DFT results

compound, symmetry, theory, result
InAlN2, P3m1, optB88-vdW, cell volume V 53.37 Å³; number of formula units Z 1
SrLuTcH6, P3m1, DFT (r2SCAN), unit cell volume (Z = 1) 103.0 Å³
Mo3N2, C2/m, DFT (r2SCAN), unit cell volume (20 atoms) 223.6 Å³; volume per atom 11.18 Å³
HfZrGe2As2, P4mm, DFT-PBEsol, cell volume V 109.3 Å³; number of formula units Z 1; volume per atom 18.21 Å³
Mg2GeSiAs4, I-4, DFT (r2SCAN), unit cell volume 385.0 Å³; number of atoms in the cell 16; volume per atom 24.06 Å³
K2CdSiO4, I-4, DFT (r2SCAN), unit cell volume (Z = 2) 252.0 Å³
Os2PO5, I41/amd, PET-MAD-S 1.6 (machine-learned potential), conventional cell volume (32 atoms) 371.9 Å³
CsSr4YAs4, Pmn21, DFT (r2SCAN), cell volume (Z = 2) 741.2 Å³
La3AlO, Pm-3m, mBEEF, unit cell volume (5 atoms) 125.8 Å³
K2NaSb, F-43m, DFT (r2SCAN), unit-cell volume 529.9 Å³; number of formula units Z 4
In2Ga2Te3S, Cmcm, DFT-PBEsol, cell volume 867.0 Å³; number of atoms in the cell 32
ordered WS0.5Se1.5, C2/m, GFN1-xTB (tight binding), unit cell volume (24 atoms) 441.1 Å³
tin sesquiselenide, R-3, PET-MAD-S 1.6 (machine-learned potential), cell volume (hexagonal axes) 878.9 Å³; number of atoms in the cell 30; volume per atom 29.30 Å³
KCrI2F2, P-62m, r²SCAN+U, unit-cell volume 478.6 Å³; number of atoms in the cell 18
Hg8S3Se5, R3m, Stillinger-Weber (force field), unit cell volume (hexagonal axes) 1293 Å³; number of formula units Z 3; volume per atom 26.95 Å³
VTeF2, I41/amd, r²SCAN+U, unit cell volume (Z = 8) 678.7 Å³; volume per atom 21.21 Å³